Computed values

Task: estimate the r²SCAN result for Au<sub>5</sub>In<sub>4</sub>Ga (P1).
Answer: field gradient Vzz (Ga) 6.15 ×10²¹ V/m², field gradient's asymmetry (Ga) 0.39, quadrupole coupling size (Ga) 25.4 MHz and highest NQR line (Ga) 13.0 MHz

Task: estimate the r²SCAN result for Ac<sub>2</sub>ZrN<sub>2</sub>S<sub>2</sub> (I4/mmm).
Answer: field gradient Vzz (Ac) -1.20 ×10²¹ V/m², field gradient's asymmetry (Ac) 0.00, field gradient Vzz (Zr) 24.9 ×10²¹ V/m², field gradient's asymmetry (Zr) 0.00, quadrupole coupling size (Zr) 106 MHz and highest NQR line (Zr) 31.8 MHz

Task: estimate the r²SCAN result for Tl<sub>3</sub>Pu<sub>2</sub>VS<sub>6</sub> (C2/m).
Answer: field gradient Vzz (V) -2.92 ×10²¹ V/m², field gradient's asymmetry (V) 0.23, quadrupole coupling size (V) 3.67 MHz and highest NQR line (V) 0.782 MHz

Task: estimate the r²SCAN result for La<sub>2</sub>ScPt<sub>2</sub> (P4/mbm).
Answer: field gradient Vzz (La) -8.66 ×10²¹ V/m², field gradient's asymmetry (La) 0.10, quadrupole coupling size (La) 43.1 MHz, highest NQR line (La) 9.24 MHz, field gradient Vzz (Sc) 2.75 ×10²¹ V/m² and field gradient's asymmetry (Sc) 0.00